Computed values

Within r²SCAN, Sr$_{2}$V$_{2}$O$_{7}$ (distrontium divanadate) (C2/m, #12) is found to have a dE_g/dP of 11.9 meV/GPa, a calculated derivative of the band gap with respect to ln V of -0.72 eV and an incompressibility K of 60.9 GPa.